First-principles data

According to DFT (r2SCAN), orthorhombic NbLaSr<sub>2</sub>N<sub>4</sub> (Pmn2<sub>1</sub>, orthorhombic) has a refractive index n<sub>a</sub> (E ∥ a) of 2.416, a refractive index n<sub>b</sub> (E ∥ b) of 2.266 and a n<sub>c</sub> of 2.375.
At the GFN1-xTB (tight binding) level, orthorhombic zirconium trisulfide (Cmcm, orthorhombic) (at 1.5 GPa) (remark: doubtful: it relaxed to a cell whose proportions differ from the given one's by over 8%) shows a theoretical direct band gap of 1.009 eV. Experiment gives ZrS3 (ZrSe3 type, P21/m) at ambient pressure a smallest direct gap of 2.57 eV (single crystal, E perpendicular to b, optical absorption).
At the r²SCAN+U shifted to the HSE06 gap level, triclinic CuMn<sub>2</sub>P<sub>3</sub>O<sub>12</sub> (P-1, triclinic) shows a principal refractive index at 589 nm (axis inclined 51° to c) of 1.97, a refractive index at 589 nm in a direction 17° from the b axis of 2.05 and a refractive index at 589 nm in a direction 29° from the a axis of 2.10.
At the hybrid DFT (HSE06) level, Ti incorporated on the Al sublattice (Ti<sub>Al</sub>) in wurtzite aluminum nitride (P6<sub>3</sub>mc, hexagonal) shows a charge-state transition level (+/0) referenced to the VBM of 3.56 eV, a charge-state transition level (+/0) under the CBM of 2.04 eV, a charge-state transition level (0/-) referenced to the VBM of 4.95 eV and a charge-state transition level (0/-) under the CBM of 0.65 eV.
At the DFT (r2SCAN) level, cubic RuMn<sub>2</sub>Cr (Fm-3m, cubic) shows an average QTAIM atomic volume of Cr of 12.3 Å³, an average QTAIM atomic volume of Mn of 11.8 Å³ and an average QTAIM atomic volume of Ru of 19.0 Å³.
According to r²SCAN+rVV10, tetragonal Zn<sub>2</sub>Mg<sub>9</sub>As<sub>4</sub>Te<sub>5</sub> (I-4m2, tetragonal) has a shear modulus μ of 18 GPa and an E of 49 GPa.
At the r²SCAN + spin-orbit coupling level, negative charge carriers (e⁻) in cubic Ca<sub>4</sub>P<sub>6</sub>N<sub>12</sub>S (I-43m, cubic) shows a maximum PF/τ at room temperature with a Seebeck coefficient of at least 100 μV/K in magnitude of 3.0 ×10¹⁰ W/(m K² s) and a maximum PF/τ at 600 K with a Seebeck coefficient of at least 100 μV/K in magnitude of 9.7 ×10¹⁰ W/(m K² s).
According to r²SCAN+rVV10, rhombohedral Pu<sub>3</sub>PaNa<sub>3</sub>Te<sub>8</sub> (R-3m, rhombohedral) has an EFG V<sub>zz</sub> (Na) of -0.044 ×10²¹ V/m², an EFG asymmetry parameter η at the Na site of 0.12, a size of the Na NMR quadrupolar coupling C<sub>Q</sub> of 0.112 MHz and a highest zero-field quadrupole resonance frequency of the Na nuclei of 0.056 MHz.
At the DFT (PBEsol) level, tetragonal CdMgO<sub>2</sub> (I-42d, tetragonal) (remark: doubtful) shows an average ε<sub>∞</sub> of 4.419, a Tr(κ<sub>L</sub>)/3 at room temperature of 12.78 W m⁻¹ K⁻¹, a κ<sub>L</sub> (⊥ c, 300 K) of 12.97 W m⁻¹ K⁻¹, a κ<sub>L</sub> along the c axis at room temperature of 12.41 W m⁻¹ K⁻¹, an orientation-averaged phonon thermal conductivity at room temperature for isotopically pure material of 13.31 W m⁻¹ K⁻¹ and a n<sub>∞</sub> (orientational average) of 2.102.
At the the study of adsorption in HSE06+D4 (starting from r²SCAN's structures) level, the (110) face of cubic Ru<sub>2</sub>HfLu (Fm-3m, cubic) shows an adsorption energy ΔE_H calculated with HSE06+D4 of -1.37 eV.
According to DFT (r2SCAN), the (10-12) face of trigonal Cu<sub>2</sub>Mg<sub>2</sub>Ca<sub>3</sub>As<sub>4</sub> (P-3m1, trigonal) (a half-occupied layer of Ca termination above Cu, from the bulk band edges) has an E<sub>vac</sub> − E<sub>CBM</sub> of 2.21 eV.
At the DFT (r2SCAN) level, rhombohedral Y<sub>6</sub>CmO<sub>12</sub> (R-3, rhombohedral) shows an effective mass of electrons of 3.00 mₑ.